Simulation summary

According to PBEsol, K2SbNbO6 in P4/mmm has a volume of the unit cell (10 atoms) of 126.2 Å³ and a volume per atom of 12.62 Å³.

According to MACE-MPA-0 (machine-learned potential), VSi4C4Sn in Imm2, orthorhombic has a unit cell volume (Z = 2) of 259.0 Å³ and a volume per atom of 12.95 Å³.

At the MACE-MPA-0 (machine-learned potential) level, ZrCrN2 in P-3m1 (remark: not the ground state) shows a unit cell volume of 43.15 Å³ and a number of formula units Z of 1.

At the MACE-MPA-0 (machine-learned potential) level, Hf5Zn in P4/mmm shows a unit cell volume of 125.7 Å³, a number of formula units Z of 1 and a volume per atom of 20.94 Å³.

According to r2SCAN+rVV10, the indium niobium oxide InNbO4 in P-1, triclinic (remark: doubtful: the cell isn't fully relaxed) has a cell volume V of 275.5 Å³, a number of atoms in the cell of 24 and a volume per atom of 11.48 Å³.

According to r2SCAN+U, NiFeHTeO6 in P1, triclinic has a unit-cell volume of 100.6 Å³ and a number of formula units Z of 1.

According to r2SCAN, cubic perovskite LaScO3 in Pm-3m, cubic has a unit-cell volume (5 atoms) of 66.72 Å³.

According to PET-OMat-S (machine-learned potential), In7P5As2 in R3m, rhombohedral has a unit-cell volume (hexagonal axes, 42 atoms) of 1148 Å³.

At the r2SCAN level, intermetallic ReNi7 in P-6m2, hexagonal shows a unit cell volume (8 atoms) of 87.61 Å³.

At the PBE level, the rubidium beryllium fluoride Rb2BeF4 in Fd-3m, cubic shows a conventional cell volume (Z = 8) of 975.5 Å³.

At the HSEsol level, Sn5S4Te in C2/m, monoclinic shows a unit-cell volume of 501.5 Å³ and a number of formula units Z of 2.

According to r2SCAN, the calcium carbide CaC2 in R-3m, rhombohedral has a conventional cell volume (hexagonal axes, Z = 9) of 378.5 Å³.

According to PBEsol, intermetallic Sr3Ga2SnPb in Imm2, orthorhombic has a unit cell volume (14 atoms) of 426.4 Å³.

At the PET-MAD-S 1.6 (machine-learned potential) level, intermetallic Ti2Ta4Nb in P-1, triclinic shows a unit-cell volume of 125.1 Å³ and a number of formula units Z of 1.

According to PBEsol, zinc-blende InSb in F-43m, cubic has a unit cell volume (Z = 4) of 277.3 Å³.

According to r2SCAN, the yttrium gallium aluminum nitride YGa2Al3N6 in P3m1, trigonal has a volume of the unit cell of 142.5 Å³ and a number of formula units Z of 1.

At the r2SCAN level, intermetallic KMg3In2 in Immm, orthorhombic shows a conventional cell volume of 666.7 Å³ and a number of atoms in the cell of 24.

At the PBEsol level, the tin tantalum oxide Sn2Ta2O7 in C2/m, monoclinic shows a unit cell volume (22 atoms) of 301.4 Å³.

At the PBEsol level, oP10-FeB4 shows a unit cell volume (10 atoms) of 70.37 Å³.

According to MACE-MPA-0 (machine-learned potential), ZrSiO4 in P-4m2, tetragonal has a volume of the conventional unit cell of 63.75 Å³, a number of formula units Z of 1 and a volume per atom of 10.63 Å³.

At the r2SCAN level, FeRh2Cd in P4/mmm shows a cell volume V (4 atoms) of 59.24 Å³ and a volume per atom of 14.81 Å³.

At the r2SCAN level, In3SbP3As in Amm2, orthorhombic shows a unit cell volume (Z = 2) of 414.8 Å³.

According to rev-vdW-DF2, the lead titanium bromide PbTiBr6 in P312, trigonal has a unit cell volume of 262.1 Å³ and a number of atoms in the cell of 8.

According to r2SCAN, the molybdenum palladium selenide MoPd3Se8 in R-3, rhombohedral has a unit cell volume (hexagonal axes) of 714.7 Å³ and a number of atoms in the cell of 36.